{"formula": "Mg₃In₂Ga", "sg": "Cmmm, No. 65", "xc": "r²SCAN", "electron occupation of the 5s subshell per indium atom": 1.4, "EF-referenced center of mass of the occupied In 5s partial DOS [eV]": -5.47, "electron occupation of the 5p subshell per indium atom": 2.8, "EF-referenced center of mass of the occupied In 5p partial DOS [eV]": -3.07, "electron occupation of the 4s subshell per gallium atom": 1.5, "EF-referenced center of mass of the occupied Ga 4s partial DOS [eV]": -5.86}